Calculated properties

- Ge2N2O (space group Imm2): SevenNet-l3i5 (machine-learned potential) volume of the unit cell 142.0 Å³, number of atoms in the cell 10
- BI3 (space group P63/m): r2SCAN+rVV10 volume of the unit cell (8 atoms) 306.6 Å³